First-principles data

Compound, Space group, Theory, Result
Cu2Pt, Fd-3m, DFT (LDA), unit cell volume 290.5 Å³; number of formula units Z 8; volume per atom 12.10 Å³
Ba3BPO3, P6_3/mmc, DFT-PBE, cell volume 374.4 Å³; number of atoms in the cell 16; volume per atom 23.40 Å³
Cs6OTe2, P-3m1, r²SCAN+D3(BJ)-ATM, cell volume V (Z = 1) 378.2 Å³
Ca6Au5As, Immm, DFT-r2SCAN, unit cell volume (24 atoms) 564.5 Å³; volume per atom 23.52 Å³
CuGaSe2, Pna2_1, DFT-r2SCAN, conventional cell volume 349.3 Å³; number of atoms in the cell 16
InGa2AlSb4, R3m, DFT-r2SCAN, volume of the unit cell (hexagonal axes) 733.7 Å³; number of formula units Z 3
Mn2Fe(CN)6, P-31m, DFT-r2SCAN, conventional cell volume 199.3 Å³; number of formula units Z 1; volume per atom 13.29 Å³
Mg3CdO4, Cmmm, PET-OMat-S (machine-learned potential), unit-cell volume 172.0 Å³; number of formula units Z 2
Co2Rh5Pt5, C2/m, DFT-r2SCAN, cell volume V (24 atoms) 338.9 Å³
FeSb2O4, P4_2/mbc, HSEsol, conventional cell volume (28 atoms) 429.2 Å³; volume per atom 15.33 Å³
Ba3Ho2P4S16, Pbcn, HSEsol, cell volume 2426 Å³; number of atoms in the cell 100; volume per atom 24.26 Å³
ZrNiAl3, Pnma, DFT-r2SCAN, conventional cell volume 317.0 Å³; number of atoms in the cell 20
Sc6Au5Ga, Cmmm, DFT-r2SCAN, cell volume (24 atoms) 463.9 Å³
RePd5, Cmmm, DFT-HSE06, unit cell volume (12 atoms) 175.8 Å³; volume per atom 14.65 Å³
Sn2MoSe2Te4, P3m1, rev-vdW-DF2, volume of the unit cell (9 atoms) 240.4 Å³; volume per atom 26.71 Å³
Hf2NO, R-3m, DFT-PBEsol, volume of the conventional unit cell (hexagonal axes) 138.2 Å³; number of atoms in the cell 12